DFT results

DFT-r2SCAN gives Cs1 Eu1 O3 Zn1 (Cmcm) a ΔEf of -2.17 eV atom⁻¹.
r2SCAN+rVV10 predicts that C11H15N3O3S (P-1) has a ΔEf of -0.16 eV atom⁻¹.
DFT-r2SCAN gives Zr3Ag2In4 (C2/m) a ΔEf of -0.27 eV atom⁻¹.
MACE-MPA-0 (a learned potential that was trained on PBE), at its own relaxed structure and not DFT's predicts that CsCl-type TlBr (Pm-3m) has a ΔEf of -0.85 eV atom⁻¹. Experimentally, it has a formation enthalpy of -173 kJ/mol (298 K).
DFT-r2SCAN predicts that Ca3 Pd1 (Pnma) has a ΔEf of -0.42 eV atom⁻¹.
r2SCAN+rVV10 gives Mo2 S4 Se2 W1 (P-6m2) a ΔEf of -0.85 eV atom⁻¹.
r2SCAN+U gives maricite NaNiPO4 (Pnma) a ΔEf of -2.20 eV atom⁻¹.
DFT-PBEsol gives K4InI4Br (Cm) a ΔEf of -1.45 eV atom⁻¹.